First-principles data

ordered GaTe0.5Se0.5 (No. 46) | MACE-MPA-0 (machine-learned potential) | unit cell volume (16 atoms): 439.1 Å³